compound & space group & theory & cell volume [Å³] & number of formula units Z \\
\hline
BaPbZr$_{2}$O$_{6}$ & Pmm2, #25 & DFT (PBE) & 150.9 & 1 \\
NiTiTe$_{4}$ & P2$_{1}$/m, #11 & r2SCAN+rVV10 & 310.2 & 2 \\